| compound | symmetry | method | magnetic moment [μB per atom] |
|---|---|---|---|
| Cu3Ga2(SeO3)6 | P21/c | r²SCAN+U | 0.00 |
| hexagonal iron monotelluride (FeTe) | P63/mmc | r²SCAN+SOC | 1.40 |
| cubic Ti3InO | Pm-3m | r²SCAN+D3(BJ) | 0.59 |
| SrMnPF | P4/nmm | r2SCAN | 0.00 |
| triclinic AlVO3 | P-1 | r²SCAN+U | 0.00 |
| monoclinic Sr3Ca2Ga2 | C2/m | r2SCAN | 0.03 |
| trigonal CsAl(SeO4)2 | P-3 | r2SCAN | 0.00 |
| Gd2B3C2 | Cmmm | r2SCAN | 0.00 |
| Cs3SrPu2Br9 | P-3m1 | r²SCAN+U | 0.80 |
| K3IrO5 | P3121 | r2SCAN | 0.00 |
| triclinic Cr2MoSiO6 | P1 | r²SCAN+U | 0.40 |
| hexagonal trititanium aluminide (Ti3Al) | P63/mmc | r2SCAN | 0.00 |